Computed values

r2SCAN predicts that Sr3Pt4In4 [Immm] has an incompressibility of 79 GPa.
r2SCAN+rVV10 predicts that BiGeC2NH8S4 [P21, #4] has a magnetic moment per atom of 0.00 μB/atom.